{"compound": "BaEr₂NiO₅", "space_group": "Immm", "method": "r2SCAN+U", "remark": "4f levels left out", "convex hull distance ΔE_hull [meV atom⁻¹]": 12, "volumetric mass density [g cm⁻³]": 8.43, "non-4f contribution to the total magnetic moment [μB per formula unit]": 0.00}
{"compound": "ZnVO₃", "space_group": "P-1", "method": "r2SCAN", "convex hull distance ΔE_hull [meV atom⁻¹]": 21, "cohesive energy (E_coh) [eV/atom]": 5.15, "volumetric mass density [g cm⁻³]": 5.16}
{"compound": "K₃TlCl₆", "space_group": "P2₁/c", "method": "r2SCAN+rVV10", "convex hull distance ΔE_hull [meV atom⁻¹]": 16, "cohesive energy (E_coh) [eV/atom]": 3.09, "volumetric mass density [g cm⁻³]": 3.01, "formation energy E_f calculated with spin–orbit coupling (SOC) [eV/atom]": -1.780}
{"compound": "Na₂Ni₃Se₄", "space_group": "Fmmm", "method": "r2SCAN", "convex hull distance ΔE_hull [meV atom⁻¹]": 34, "cohesive energy (E_coh) [eV/atom]": 3.53, "volumetric mass density [g cm⁻³]": 4.88}
{"compound": "CsNiPdF₆", "space_group": "C2", "method": "r2SCAN+U", "convex hull distance ΔE_hull [meV atom⁻¹]": 74, "volumetric mass density [g cm⁻³]": 4.14}
{"compound": "Ba2SiSe5", "space_group": "Cm", "method": "r2SCAN+rVV10", "convex hull distance ΔE_hull [meV atom⁻¹]": 88, "cohesive energy (E_coh) [eV/atom]": 4.26, "volumetric mass density [g cm⁻³]": 4.78}
{"compound": "C₁₂H₁₃N₅O₂S", "space_group": "P-1", "method": "r2SCAN+rVV10", "convex hull distance ΔE_hull [meV atom⁻¹]": 192, "cohesive energy (E_coh) [eV/atom]": 4.88, "volumetric mass density [g cm⁻³]": 1.50}
{"compound": "CsTi₂Br₇", "space_group": "P2₁/m", "method": "r2SCAN+U+rVV10", "convex hull distance ΔE_hull [meV atom⁻¹]": 0.0, "volumetric mass density [g cm⁻³]": 4.23}